DFT results

With r2SCAN, we obtain for Au3GeBi (space group Imma, No. 74) a V/N of 22 Å³ per atom. With r2SCAN, we obtain for tetragonal Rb2KScF6 a mean atoms-in-molecules (AIM) basin volume for Rb of 26.8 Å^3, a mean atoms-in-molecules (AIM) basin volume for K of 18.2 Å^3, a mean atoms-in-molecules (AIM) basin volume for Sc of 8.0 Å^3 and a mean atoms-in-molecules (AIM) basin volume for F of 16.9 Å^3. With r2SCAN, we obtain for Y6Pt2Al (space group Immm) a K_0 of 66 GPa. With r2SCAN+U+rVV10, we obtain for Mn5SnO12 (space group C2/m) (at 300 K) a lattice thermal conductivity κ_L in the a direction of 64 W/(m K), a b-direction phonon thermal conductivity k_ph of 58 W/(m K) and a c-axis phonon thermal conductivity k_ph of 3.5 W/(m K). Calculations on UBr3Cl (space group C2/m, No. 12) with r2SCAN+rVV10 yield a total magnetic moment per atom of 0.4 Bohr magnetons per atom. With vdW-DF-cx, we obtain for HgAg4As2 (space group R-3m) an electronic DOS in a window of about ±0.2 eV centered on the Fermi energy of 0.325 states/eV per atom. With r2SCAN, we obtain for Ti3RePd2 (space group P4/mmm, No. 123) (using the Ti3ReNi2 cell parameters) a frequency of the lowest Γ-point optical mode (negative values denote imaginary frequencies) of 107.2 1/cm. With r2SCAN, we obtain for SrHf2N3 (space group P-3m1) a total magnetic moment per atom of 0.0 Bohr magnetons per atom. With r2SCAN+rVV10 with HSE06 band edges, we obtain for the V_Se defect in Ge3TeSe2 (space group P3m1, No. 156) (Wyckoff 1c, x = 2/3, y = 1/3, z = 0.12) (remark: further charges may be stable) a zero-phonon line for hole capture in charge state +1 of 0.46 eV, a Franck–Condon shift for hole capture at charge +1 of 0.20 eV, a mean energy of the phonons coupled to hole capture by a centre of charge +1 of 13 meV, a HR factor S, lower limit (h⁺ capture, charge state +1) of 16.0, a classical barrier height E_b for nonradiative h⁺ capture at q = +1 of 0.08 eV and an emission peak energy for radiative hole capture in charge state +1 of 0.26 eV. With r2SCAN, we obtain for TmCd3 (space group Cmcm, No. 63) an imaginary dielectric function ε_2 (interband only) at 3 eV of 12 and an imaginary dielectric function ε_2 (interband only) at 5 eV of 5.4. With r2SCAN+rVV10 with HSE06 band edges, we obtain for I-42d CuInTe2(001) on P-4m2 InGaSb2(001) [zincblende (100)], fit 3 (remark: not checked against measurements) a barrier height for holes going from CuInTe2 to InGaSb2 of -0.12 eV and a barrier height for electrons going from InGaSb2 to CuInTe2 of 0.60 eV. Calculations on CoNi5Pt6 (space group Cmmm, No. 65) with r2SCAN yield a formation energy from the elements of -0.1 eV/atom.